Ba6Pt2As (C2/m); r2SCAN+rVV10; elastic constant (C44): 5.9 GPa; elastic constant (C55): 8.8 GPa; elastic constant (C66): 7.5 GPa; elastic constant (C15): 3.0 GPa; elastic constant (C25): 2.3 GPa; elastic constant (C35): 6.0 GPa
sarcopside-type Mg3(PO4)2, n-type conduction; HSE06 + spin-orbit coupling; Seebeck coefficient at 900 K (doping 1e+18 per cm³): -540 μV/K; Seebeck coefficient at 900 K (doping 1e+19 per cm³): -343 μV/K; Seebeck coefficient at 900 K (doping 1e+20 per cm³): -161 μV/K
KInCr2O8 (R-3); DFT (r2SCAN); mean Bader basin volume (K): 19.6 Å³; mean Bader basin volume (In): 11.4 Å³; mean Bader basin volume (Cr): 7.2 Å³; mean Bader basin volume (O): 15.8 Å³
tetragonal CaLa2Mg (P4mm, #99); hybrid DFT (HSE06) (remark: doubtful: it includes the strain energy of another functional's geometry); formation energy: 0.0 eV per atom